First-principles data

Crystal & Space group & Functional & Remark & Result & experiment \\
\hline
Sc(101̄0) contact to 1L-ZrNCl & - & r²SCAN+rVV10 & the sheet didn't stay whole & unrelaxed work of separation W_sep 1.17 J m-2; vertical distance between the monolayer and the surface 2.28 Å; work function Φ of the contact 3.67 eV; change in E_vac after adding the 2D layer 0.749 eV & - \\
Ti₇Cl₁₆ & P2₁/c & r²SCAN+U & - & density 2.68 g/cm³; energy relative to competing phases 13 meV per atom & Ti7Cl16 (orthorhombic, Pnnm): density = 2.96 g/cm³ (single crystal) \\
Sr6As2PTe & P21/c & r²SCAN+rVV10 & - & closest Sr–P contact distance 2.91 Å; closest Sr–As contact distance 3.14 Å; closest Sr–Te contact distance 3.17 Å & - \\
tungsten monocarbide & Cmcm & r2SCAN & - & lowest optical phonon frequency at Γ (imaginary shown as negative) 92.82 cm-1 & - \\